DFT results

MnNb3O6 [C2/m], (10-1) slab, outermost layer 4 O, subsurface half a plane of Mn and Nb
functional: r2SCAN
outer atoms move out from slab middle (O): -0.11 Å

SrCl2·2H2O [C2/c], (100) slab, outermost layer H, subsurface Cl
functional: r2SCAN+rVV10
outer atoms move out from slab middle (H): 0.04 Å

SbAsO4 [P2_1/m], (011) slab, outermost layer half a plane of O, subsurface AsO, half a plane of O and Sb
functional: r2SCAN+rVV10
outer atoms move out from slab middle (O): -0.24 Å

SrRh2O6 [P-31m], (10-11) surface, ending in 2 O over Rh
functional: r2SCAN
outer atoms move out from slab middle (O): -0.02 Å

BaRh2Ge4S6 [Pbca], (100) slab, outermost layer S, subsurface Ge
functional: r2SCAN
outer atoms move out from slab middle (S): -0.15 Å

BaCa2Se3 [P-3m1], (10-11) slab, outermost layer half a plane of Ba, subsurface Se
functional: r2SCAN+rVV10
outer atoms move out from slab middle (Ba): 0.28 Å

L21 Pd2HfIn, (111) slab, outermost layer half a plane of In, subsurface Pd
functional: r2SCAN
outer atoms move out from slab middle (In): -0.13 Å

SrNi2Rh3 [P6/mmm], (10-11) slab, outermost layer half a plane of Rh, subsurface Ni
functional: r2SCAN
outer atoms move out from slab middle (Rh): -0.08 Å

Rb2CuBr3 [Pnma], (013) slab, outermost layer Cu, subsurface Rb
functional: r2SCAN+rVV10
outer atoms move out from slab middle (Cu): -0.60 Å

PtIn [C2/m], (51-1) slab, outermost layer PtIn2, subsurface Pt
functional: r2SCAN
outer atoms move out from slab middle (Pt): -0.20 Å
outer atoms move out from slab middle (In): 0.05 Å

MnCo4Ge6 [I-42m], (001) slab, outermost layer 2 Ge, subsurface 2 Co
functional: r2SCAN
outer atoms move out from slab middle (Ge): 0.14 Å

YBiO4 [P2/c], (010) surface, ending in 2 O over Y
functional: r2SCAN
outer atoms move out from slab middle (O): -0.04 Å